Calculated properties

[EV93] Se₂Te (space group C2, #5) (remark: doubtful): strong-absorption onset (α = 10 μm⁻¹) = 0.896 eV